Calculated properties

With r²SCAN, we obtain for elpasolite Cs2NaBiF6 [Fm-3m, No. 225] a volume of the conventional unit cell of 767.6 Å³ and a number of formula units Z of 4.
Calculations on Ca<sub>2</sub>AuO<sub>2</sub>Cl [R-3m] with SevenNet-l3i5 (machine-learned potential) yield a unit cell volume (hexagonal axes, 18 atoms) of 349.4 Å³ and a volume per atom of 19.41 Å³.
With r²SCAN, we obtain for Cd<sub>3</sub>Zn<sub>3</sub>(BO<sub>3</sub>)<sub>4</sub> [R3] a volume of the unit cell (hexagonal axes) of 756.4 Å³, a number of formula units Z of 3 and a volume per atom of 11.46 Å³.
With PET-OMAD-S (machine-learned potential), we obtain for TiWTaC<sub>3</sub> [P3m1] a cell volume V (Z = 1) of 62.15 Å³.
With vdW-DF3-opt1, we obtain for Cd<sub>2</sub>SrBr<sub>6</sub> [P-62m] a unit cell volume of 240.6 Å³, a number of atoms in the cell of 9 and a volume per atom of 26.73 Å³.
Calculations on HfNbMo [I4mm] with r²SCAN yield a unit-cell volume of 110.0 Å³ and a number of atoms in the cell of 6.
Calculations on BaOsFeO<sub>6</sub> [P-31m] with SevenNet-l3i5 (machine-learned potential) yield a volume of the unit cell (Z = 2) of 277.2 Å³.
Calculations on TiTaCu5Pt [Pmm2] with EAM (force field) yield a unit cell volume (Z = 1) of 107.7 Å³.
Calculations on iodine dioxide [P2<sub>1</sub>/c] with r²SCAN yield a volume of the conventional unit cell (24 atoms) of 400.3 Å³.
Calculations on CaMg4CdN4 [P-3m1] with r2SCAN+rVV10 yield a conventional cell volume (10 atoms) of 127.4 Å³.
Calculations on WSeO<sub>6</sub> [R-3] with SevenNet-l3i5 (machine-learned potential) yield a cell volume V (hexagonal axes, Z = 3) of 273.6 Å³.
With PET-OMat-S (machine-learned potential), we obtain for TaNbN<sub>2</sub> [P3m1] a volume of the conventional unit cell of 160.2 Å³ and a number of formula units Z of 3.